r²SCAN predicts that Cs2ORb4 (space group I4/mmm) has a unit cell volume of 1066 Å³ and a number of formula units Z of 2. r²SCAN predicts that Al2As8Ga5In (space group R3m) has a unit cell volume (hexagonal axes) of 1127 Å³ and a number of formula units Z of 3. MACE-MPA-0 (machine-learned potential) gives face-centered cubic Ir a unit cell volume (4 atoms) of 57.37 Å³ and a volume per atom of 14.34 Å³. PET-MAD-S 1.6 (machine-learned potential) gives Zn2SSe (space group R-3m) a unit cell volume (hexagonal axes) of 209.4 Å³ and a number of formula units Z of 3. r²SCAN predicts that In5Ru6Sn (space group Cmmm) has a unit cell volume of 395.4 Å³ and a number of atoms in the cell of 24. PET-OMat-S (machine-learned potential) gives TaMoC2 (space group P4/mmm) a unit cell volume of 43.35 Å³ and a number of atoms in the cell of 4. r²SCAN predicts that H2La2SeTe (space group P-6m2) has a unit cell volume of 129.0 Å³ and a number of atoms in the cell of 6. MACE-MPA-0 (machine-learned potential) predicts that Cs2SrCdCl6 (space group Fm-3m) has a unit cell volume of 1350 Å³ and a number of formula units Z of 4. LDA gives Mg2SnTe3 (space group Immm) a unit cell volume of 322.8 Å³ and a number of formula units Z of 2. LAK gives NaAgTe (space group P63/mmc) a unit cell volume (Z = 2) of 169.8 Å³. r²SCAN gives V5Zr (space group Cmmm) a unit cell volume of 177.9 Å³, a number of formula units Z of 2 and a volume per atom of 14.83 Å³. LDA gives In2GaAl2Sb5 (space group Cm) a unit cell volume (20 atoms) of 605.0 Å³.